Computed values

Within r²SCAN, the Ga-Sn compound GaSn in Pm$\bar{3}$m is found to have an average net Bader charge per Ga atom of -0.02 e and an average net Bader charge per Sn atom of 0.02 e.